{"compound": "orthorhombic BaFeSi", "space_group": "Cmcm", "method": "r²SCAN+rVV10", "layer thickness between outermost nuclei [Å]": 5.43, "layer spacing in the crystal [Å]": 9.85, "shortest contact between layers [Å]": 4.76}
{"compound": "PaOBr2", "space_group": "R3m", "method": "r²SCAN+rVV10", "layer thickness between outermost nuclei [Å]": 4.30, "layer strain when freed [%]": 0.0, "layer spacing in the crystal [Å]": 7.43, "shortest contact between layers [Å]": 3.84}
{"compound": "orthorhombic NaH2SI", "space_group": "Pmma", "method": "r²SCAN+rVV10", "layer thickness between outermost nuclei [Å]": 6.19, "layer spacing in the crystal [Å]": 6.62, "shortest contact between layers [Å]": 2.76}
{"compound": "monoclinic C8H7KO2S", "space_group": "P21/c", "method": "r²SCAN+rVV10", "layer thickness between outermost nuclei [Å]": 15.10, "layer spacing in the crystal [Å]": 14.76, "shortest contact between layers [Å]": 2.32}
{"compound": "orthorhombic VTe5", "space_group": "Cmcm", "method": "r²SCAN+rVV10", "layer thickness between outermost nuclei [Å]": 4.99, "layer spacing in the crystal [Å]": 7.19, "shortest contact between layers [Å]": 4.25}
{"compound": "trigonal La2GeBr2", "space_group": "P-3m1", "method": "r²SCAN+rVV10", "layer thickness between outermost nuclei [Å]": 6.96, "layer strain when freed [%]": -0.3, "layer spacing in the crystal [Å]": 9.85, "shortest contact between layers [Å]": 3.89}
{"compound": "monoclinic C8H7KS2", "space_group": "P21/c", "method": "r²SCAN+rVV10", "layer thickness between outermost nuclei [Å]": 11.41, "layer spacing in the crystal [Å]": 11.12, "shortest contact between layers [Å]": 2.44}
{"compound": "monoclinic Sr6PtN", "space_group": "C2/m", "method": "r²SCAN+rVV10", "layer thickness between outermost nuclei [Å]": 3.66, "layer spacing in the crystal [Å]": 6.32, "shortest contact between layers [Å]": 4.38}